rock-salt PbSe (space group Fm-3m) by WC => cell volume V (8 atoms) 232.2 Å³, volume per atom 29.03 Å³
Hg3AsS4Br (space group P63mc) by AM05 => cell volume V (18 atoms) 483.1 Å³
Zn3Pt2Sc (space group P6/mmm, #191) by PET-MAD-S 1.6 (machine-learned potential) => cell volume V 97.09 Å³, number of atoms in the cell 6
chalcopyrite AlGaAs2 by r2SCAN+rVV10 => cell volume V 361.9 Å³, number of atoms in the cell 16
Ga4AsBi3 (space group P-43m, #215) by DFT-PBEsol => cell volume V 234.1 Å³, number of formula units Z 1, volume per atom 29.26 Å³
Sn2ZrTiO6 (space group P4/mmm) by DFT-PBEsol => cell volume V 129.3 Å³, number of formula units Z 1, volume per atom 12.93 Å³
AlPtBa2 (space group R3m, #160) by DFT-PBEsol => cell volume V (hexagonal axes, 12 atoms) 441.6 Å³
RuSn2 (space group I4/mcm) by DFT-r2SCAN => cell volume V (12 atoms) 234.8 Å³
InSc2Y2N5 (space group R3m, #160) by PET-OMAD-S (machine-learned potential) => cell volume V (hexagonal axes) 379.7 Å³, number of formula units Z 3, volume per atom 12.66 Å³
GeSi3 (space group Fmm2, #42) by DFT (LDA) => cell volume V (16 atoms) 339.3 Å³, volume per atom 21.20 Å³
Ti2TaMoSe8 (space group Cm) by rVV10 => cell volume V (24 atoms) 540.6 Å³, volume per atom 22.52 Å³
In2Sc4N (space group I4/mmm, #139) by DFT-PBEsol => cell volume V (Z = 2) 280.7 Å³
Ti3N4 (space group C2/m, #12) by DFT-r2SCAN => cell volume V (14 atoms) 149.7 Å³, volume per atom 10.69 Å³
ZnCd2CaSe4 (space group R3m, #160) by DFT-PBEsol => cell volume V (hexagonal axes, 24 atoms) 672.3 Å³
Ag3Au4Pd (space group I4/mmm, #139) by r2SCAN+D3(BJ)+SOC => cell volume V 265.3 Å³, number of atoms in the cell 16, volume per atom 16.58 Å³
Ca24Sn3PoO32 (space group Pm-3m) by DFT-r2SCAN => cell volume V (60 atoms) 871.8 Å³
GaSi5 (space group Imm2, #44) by DFT-r2SCAN => cell volume V (Z = 2) 248.4 Å³
K3CuGe4 (space group Pmmn) by DFT-PBE => cell volume V 483.8 Å³, number of atoms in the cell 16, volume per atom 30.24 Å³
TiFeCsO4 (space group P321, #150) by r2SCAN+U => cell volume V (Z = 2) 271.9 Å³
LiZn4PBi2 (space group P4/mmm, #123) by PET-OMat-S (machine-learned potential) => cell volume V 225.7 Å³, number of formula units Z 1, volume per atom 28.21 Å³
Ga5AuRu4 (space group P4/mmm, #123) by DFT-r2SCAN => cell volume V (10 atoms) 140.5 Å³
Ga6PAs5 (space group P3m1) by PET-OMat-S (machine-learned potential) => cell volume V 279.7 Å³, number of atoms in the cell 12
MoSiAs (space group P4/nmm, #129) by PET-OMAD-S (machine-learned potential) => cell volume V (Z = 2) 90.45 Å³
AlMgNaF6 (space group Imma, #74) by DFT-r2SCAN => cell volume V (Z = 4) 489.2 Å³, volume per atom 13.59 Å³